Computed values

PET-OMat-S (machine-learned potential) gives SbGaP₂ (R3m) a unit cell volume (hexagonal axes, 12 atoms) of 321.4 Å³.